MgGeTeO6 (P312) was studied in r²SCAN, where its calculated least direct gap equals 1.31 eV.